Computed values

r2SCAN meta-GGA gives the (110) tetragonal NiPRh surface [P4/nmm] (ISPIN = 1) a surface energy of 1.70 J/m².
r²SCAN+rVV10 gives the (110) surface of AlBS3 [Cc] (remark: may be polar) a surface energy of 0.50 J/m².
r2SCAN meta-GGA gives the (110) fcc lead surface a surface energy of 0.34 J/m². Experimentally, Pb (fcc, Fm-3m) has a mean surface energy of 0.56 J/m².
PET-MAD-S 1.6 (machine-learned potential) predicts that the (010) orthorhombic Ba2PdSr surface [Immm] (film thickness 12.1 Å) has a surface energy of 0.39 J/m².
r2SCAN meta-GGA predicts that the (101) tetragonal Ag2Ge2Sr surface [I4/mmm] (a half layer of Sr termination above Ag) has a surface energy of 0.90 J/m².
r2SCAN meta-GGA predicts that the (120) orthorhombic CaO3V surface has a surface energy of 0.96 J/m².
r²SCAN+U predicts that the (11-26) rhombohedral MnNi2O6Ti surface [R3] (remark: may be polar) has a surface energy of 1.60 J/m².
r2SCAN meta-GGA predicts that the (11-26) surface of NaPbF3 [R3c] has a surface energy of 0.40 J/m².
r2SCAN meta-GGA gives the (110) surface of YAg8Al4 [I4/mmm] a surface energy of 1.21 J/m².
r2SCAN meta-GGA predicts that the (321) surface of Ta3Sn [Pm-3n] has a surface energy of 2.20 J/m².
DFT (PBEsol) gives the (113) higher manganese silicide Mn4Si7 surface (ISPIN = 1) (remark: may be polar) a surface energy of 2.65 J/m².
r2SCAN meta-GGA gives the (11-20) surface of Cu3VTe3S [R3m] (ending in CuTe over CuVTeS) a surface energy of 0.56 J/m².